Computed values

K3NpO4 (P2/c) | DFT-r2SCAN | per-axis rms displacement of K atoms from equilibrium at 298 K: 0.154 angstrom | per-axis rms displacement of Np atoms from equilibrium at 298 K: 0.079 angstrom | per-axis rms displacement of O atoms from equilibrium at 298 K: 0.103 angstrom
SrAg2SnF8 (P2/m) | DFT-r2SCAN | per-axis rms displacement of Ag atoms from equilibrium at 298 K: 0.143 angstrom | per-axis rms displacement of Sr atoms from equilibrium at 298 K: 0.114 angstrom | per-axis rms displacement of Sn atoms from equilibrium at 298 K: 0.110 angstrom | per-axis rms displacement of F atoms from equilibrium at 298 K: 0.143 angstrom
Cr5B3 (I4/mcm) | DFT-r2SCAN | per-axis rms displacement of Cr atoms from equilibrium at 298 K: 0.051 angstrom | per-axis rms displacement of B atoms from equilibrium at 298 K: 0.062 angstrom
ZnBe3O4 (I-42m) | DFT-r2SCAN | per-axis rms displacement of Zn atoms from equilibrium at 298 K: 0.066 angstrom | per-axis rms displacement of Be atoms from equilibrium at 298 K: 0.069 angstrom | per-axis rms displacement of O atoms from equilibrium at 298 K: 0.062 angstrom
Na2CoSe2 (Ibam) | DFT-r2SCAN | per-axis rms displacement of Na atoms from equilibrium at 298 K: 0.164 angstrom | per-axis rms displacement of Co atoms from equilibrium at 298 K: 0.122 angstrom | per-axis rms displacement of Se atoms from equilibrium at 298 K: 0.131 angstrom
6H-perovskite Ba3TiIr2O9 | DFT-r2SCAN | per-axis rms displacement of Ba atoms from equilibrium at 298 K: 0.080 angstrom | per-axis rms displacement of Ti atoms from equilibrium at 298 K: 0.066 angstrom | per-axis rms displacement of Ir atoms from equilibrium at 298 K: 0.053 angstrom | per-axis rms displacement of O atoms from equilibrium at 298 K: 0.083 angstrom
CuInGa4Te8 (P-42m) | r2SCAN+rVV10 | per-axis rms displacement of Cu atoms from equilibrium at 298 K: 0.136 angstrom | per-axis rms displacement of In atoms from equilibrium at 298 K: 0.120 angstrom | per-axis rms displacement of Ga atoms from equilibrium at 298 K: 0.115 angstrom | per-axis rms displacement of Te atoms from equilibrium at 298 K: 0.112 angstrom
Tl2Pt2O7 (Fd-3m) | DFT-r2SCAN | per-axis rms displacement of Tl atoms from equilibrium at 298 K: 0.072 angstrom | per-axis rms displacement of Pt atoms from equilibrium at 298 K: 0.046 angstrom | per-axis rms displacement of O atoms from equilibrium at 298 K: 0.070 angstrom
pyrochlore neodymium ruthenate | DFT-r2SCAN | per-axis rms displacement of Nd atoms from equilibrium at 298 K: 0.080 angstrom | per-axis rms displacement of Ru atoms from equilibrium at 298 K: 0.054 angstrom | per-axis rms displacement of O atoms from equilibrium at 298 K: 0.073 angstrom
Bi4O3(BO3)2 (P2_1/c) | DFT-r2SCAN | per-axis rms displacement of Bi atoms from equilibrium at 298 K: 0.088 angstrom | per-axis rms displacement of B atoms from equilibrium at 298 K: 0.091 angstrom | per-axis rms displacement of O atoms from equilibrium at 298 K: 0.110 angstrom